First-principles data

Q: What does r2SCAN+rVV10 give for Ba2SnTe3 [P-3m1, No. 164]?
A: The CBM effective mass is 0.36 m₀.

Q: What does r2SCAN+rVV10 give for Rb2YbMgSb2 [P-4m2, No. 115]?
A: The CBM effective mass is 0.35 m₀.

Q: What does DFT-PBEsol give for Ba2AgSbO6 [I4/m, No. 87] (+1.2% [001] uniaxial strain) (remark: doubtful)?
A: The CBM effective mass is 1.87 m₀.

Q: What does r2SCAN+D4 give for MgZnGa2Al2O8 [Imm2] (-1.5% biaxial strain in the (001) plane)?
A: The CBM effective mass is 0.33 m₀.